Q: What does r2SCAN meta-GGA give for Y2Mg2Ru [I4/mmm]?
A: The plasma energy is 4.5 eV, the root mean square Fermi speed is 0.64 ×10⁶ m/s, the states of both spins at Fermi level is 0.46 per eV per atom, the electron phonon coupling lambda is 0.22, the transport electron phonon coupling is 0.21 and the phonon energy below which half of the transport coupling lies is 17 meV.

Q: What does DFT (PBEsol) give for HgTe [P63/mmc] (1 GPa)?
A: The theoretical band gap is 0.0 eV.
When HgTe (phase not stated) at ambient pressure is measured, the band gap is 0.0 eV (zero-gap material).

Task: estimate the r²SCAN+rVV10 result for P-4m2 AlInP2(112) [zincblende (110)] on Fm-3m Li2S(110).
Answer: work of separation 1.35 J/m², shortest distance across 2.37 Å and interface dipole 1.35 eV

Task: estimate the r2SCAN meta-GGA result for Li2Sr3Tl [P-3m1].
Answer: interband ε2 (0.5 eV) 73, interband ε2 (0.75 eV) 35, interband ε2 (1 eV) 18, interband ε2 (1.25 eV) 12, interband ε2 (1.5 eV) 10 and interband ε2 (2 eV) 9.7

Task: estimate the r²SCAN+rVV10 result for amorphous silicon aluminum oxynitride (Si0.87Al0.13O0.908N0.685) (remark: a learned potential made the glass).
Answer: mean Born charge (Al) 2.75 e, mean Born charge (N) -2.18 e, mean Born charge (O) -1.82 e and mean Born charge (Si) 3.20 e

Q: What does HSE06 hybrid DFT give for substitutional As on the Sb site (AsSb) in InAlPSb [P2221] (dopant: As, 6.25%)?
A: The lattice constant a is 6.002 Å, the lattice constant b is 6.005 Å, the lattice constant c is 5.987 Å, the mean distance from the doped site to its 4 nearest neighbours is 2.557 Å and the change in volume per atom is -0.739 %.

Q: What does r²SCAN with spin–orbit coupling give for Ba2SrSnO [Imma] (remark: The undoped crystal's own electrons and holes change the coefficient by 10 μV/K or more up to 10¹⁹ per cm³ at 300 K, up to 10²⁰ at 600 K and up to 10²⁰ at 900 K, and the second set's often at heavier doping and lower temperature too. Those values, of which some even have their sign reversed, hang on the overlap, and on giving electrons and holes the same relaxation time. r2SCAN can close a real gap. HSE06 gives these bands no gap)?
A: The undoped Seebeck coefficient (c, 300 K) is -44 μV/K, the undoped Seebeck coefficient (c, 600 K) is -35 μV/K and the undoped Seebeck coefficient (c, 900 K) is -21 μV/K.

Task: estimate the r2SCAN meta-GGA result for Ga5AlP4As2 [P3m1] (+1% uniaxial strain along [11-20]).
Answer: lowest optical phonon at the zone centre (negative if imaginary) 44.77 cm⁻¹

Task: estimate the r2SCAN meta-GGA result for BaIr2Ga2B [P4/mmm].
Answer: interband ε2 (3 eV) 12 and interband ε2 (5 eV) 9.9

Task: estimate the DFT (PBEsol) result for PbGeO4 [Cmmm].
Answer: shear modulus (Hill average) 52.47 GPa, Young's modulus (Hill average) 143.2 GPa, Poisson's ratio (Hill average) 0.364, longitudinal speed of sound in a polycrystal 5.500 km/s, transverse speed of sound in a polycrystal 2.543 km/s and elastic Debye temperature 375.4 K

Task: estimate the r2SCAN meta-GGA result for YZr2Ir3 [P4/mmm].
Answer: nearest neighbours (Zr–Ir) 2.76 Å and nearest neighbours (Y–Ir) 3.08 Å

Q: What does r2SCAN meta-GGA give for Ca3Au2Pb3 [P-62m]?
A: The interband ε2 (3 eV) is 8.5 and the interband ε2 (5 eV) is 5.8.

Task: estimate the r²SCAN+rVV10 result for a Ga2Se3(010)/MgF2(100) junction.
Answer: work of separation 0.181 J/m², shortest distance across 2.20 Å and interface dipole 0.0314 eV

Task: estimate the r²SCAN with spin–orbit coupling result for Ag2CdGeS4 [Pna21].
Answer: undoped Seebeck coefficient with scattering by density of states (900 K) -692 μV/K

Q: What does r2SCAN meta-GGA give for Y2CoPd [P4/mmm]?
A: The shear modulus is 42.4 GPa, the Young's modulus is 109 GPa, the Poisson ratio is 0.29, the density is 6.95 g/cm³, the hydrostatic bulk modulus is 86.3 GPa and the universal anisotropy index is 0.10.

Task: estimate the MACE-MPA-0 (machine-learned potential) result for W2CuRuIr2Rh2 [C222].
Answer: shear modulus (Hill average) 158.2 GPa, Young's modulus (Hill average) 407.0 GPa, highest zone-centre vibration of the computed cell 218.0 cm⁻¹, energy of mixing from WCuIrRh and WRuIrRh in the I-4m2 structure 10.39 meV/atom, Poisson's ratio (Hill average) 0.286 and longitudinal speed of sound in a polycrystal 5.707 km/s